Computed values

CsKIn2F6 (R3); N12; unit cell volume (hexagonal axes): 591.8 Å³; number of formula units Z: 3; volume per atom: 19.73 Å³
CdPb2Sn2Te5 (Imm2); GGA-PBEsol; unit cell volume (20 atoms): 623.5 Å³